Ti₆WRu₅ (Immm) by DFT (r2SCAN) -> resistivity times mean free path along worst axis 12.5 ×10⁻¹⁶ Ω m²
Nb2WSe6 (C2/m) by r2SCAN+rVV10 -> resistivity times mean free path along worst axis 135 ×10⁻¹⁶ Ω m²
Hf₅Ga₆ (Cmmm) by DFT (r2SCAN) -> resistivity times mean free path along worst axis 31.4 ×10⁻¹⁶ Ω m²
SrIn₈Bi₆ (R3̄) by r2SCAN+rVV10 -> resistivity times mean free path along worst axis 40.5 ×10⁻¹⁶ Ω m²
Cr3B4 (Immm) by DFT (r2SCAN) -> resistivity times mean free path along worst axis 23.7 ×10⁻¹⁶ Ω m²
WFe2Pt (I-4m2) by DFT (r2SCAN) -> resistivity times mean free path along worst axis 17.0 ×10⁻¹⁶ Ω m², spin polarisation of current -38 %
Zr₂Mo (C2/m) by DFT (r2SCAN) -> resistivity times mean free path along worst axis 16.9 ×10⁻¹⁶ Ω m², spin polarisation of current 28 %
LaZnAl (Imma) by DFT (r2SCAN) -> resistivity times mean free path along worst axis 15.9 ×10⁻¹⁶ Ω m²
La₅In₄Sn (P4/mmm) by DFT (r2SCAN) -> resistivity times mean free path along worst axis 39.9 ×10⁻¹⁶ Ω m²
Mg₂AgAu (P4/mmm) by DFT (r2SCAN) -> resistivity times mean free path along worst axis 10.1 ×10⁻¹⁶ Ω m²
IrB₃ (P6̄m2) by DFT (r2SCAN) -> resistivity times mean free path along worst axis 11.5 ×10⁻¹⁶ Ω m²
V12FeGe3 (Pmmm) by DFT (r2SCAN) -> resistivity times mean free path along worst axis 18.6 ×10⁻¹⁶ Ω m², spin polarisation of current -16 %
Zr6NbAl5 (P2/m) by DFT (r2SCAN) -> resistivity times mean free path along worst axis 27.0 ×10⁻¹⁶ Ω m²
Co₃NiP₂ (Pmc2₁) by DFT (r2SCAN) -> resistivity times mean free path along worst axis 78.1 ×10⁻¹⁶ Ω m²
YAuAs₂ (Cmce) by DFT (r2SCAN) -> resistivity times mean free path along worst axis 199 ×10⁻¹⁶ Ω m²
MnRh₃Ge₂ (P6₃/mmc) by DFT (r2SCAN) -> resistivity times mean free path along worst axis 28.6 ×10⁻¹⁶ Ω m²
Ti3NbIn2C2 (P3m1) by DFT (r2SCAN) -> resistivity times mean free path along worst axis 101 ×10⁻¹⁶ Ω m²
Ta₃SiC₂ (P6₃/mmc) by DFT (r2SCAN) -> resistivity times mean free path along worst axis 11.7 ×10⁻¹⁶ Ω m²
NiRh4Ir (Cmc21) by DFT (r2SCAN) -> resistivity times mean free path along worst axis 10.5 ×10⁻¹⁶ Ω m², spin polarisation of current -7 %
LaScAs₂ (R3̄m) by DFT (r2SCAN) -> resistivity times mean free path along worst axis 113 ×10⁻¹⁶ Ω m²
Cr₃Ni₁₂Cu (P4/mmm) by DFT (r2SCAN) -> resistivity times mean free path along worst axis 29.6 ×10⁻¹⁶ Ω m², spin polarisation of current 7 %
CoIr2Ge4 (C2/m) by DFT (r2SCAN) -> resistivity times mean free path along worst axis 29.9 ×10⁻¹⁶ Ω m²
YMnFeB2 (I-4m2) by DFT (r2SCAN) -> resistivity times mean free path along worst axis 44.0 ×10⁻¹⁶ Ω m²
Nb2NiSe5 (Cmcm) by r2SCAN+rVV10 -> resistivity times mean free path along worst axis 934 ×10⁻¹⁶ Ω m²